First-principles data

HSEsol gives tetragonal AlInSb2 in P-4m2 a calculated Eg^dir of 1.33 eV, a calculated band gap including spin-orbit coupling of 1.06 eV, a density ρ of 5.13 g/cm^3 and an energy relative to the most stable decomposition products of 7 meV per atom.
SevenNet-l3i5 (machine-learned potential) gives tetragonal B5N4Sb in I-4m2 a lowest Γ-point phonon frequency excluding acoustic modes (imaginary reported as negative) of 66.13 cm⁻¹.
r2SCAN gives La2MgPt3Sn4 in P-4m2 a principal component of the electric field gradient at the lanthanum site of 6.89 ×10²¹ V/m², an EFG asymmetry parameter η at the La site of 0.04, a La NQCC (absolute value) of 34.3 MHz, a highest zero-field quadrupole resonance frequency of the La nuclei of 7.36 MHz, a principal component of the electric field gradient at the magnesium site of -0.80 ×10²¹ V/m² and an EFG asymmetry parameter η at the Mg site of 0.00.
r2SCAN gives monoclinic NbTi2ZrN4 in P2/m a 450 nm reflectance of 52 %, a 550 nm reflectance of 81 %, a 633 nm reflectance of 87 % and a 650 nm reflectance of 88 %.